First-principles data

Calculations on tetragonal NaYTe4O10 (P42/nbc, No. 133) with r²SCAN yield a unit cell volume (Z = 4) of 1080 Å³.